Computed values

InGa2Al2As5 (Cm, no. 8) was studied in PET-OMAD-S (machine-learned potential), where its unit cell volume equals 476.0 Å³ and its number of formula units Z equals 2.

ordered Cs0.25Na0.75 (P4/mmm, no. 123) was studied in GGA-PBE, where its volume of the unit cell (4 atoms) equals 213.3 Å³.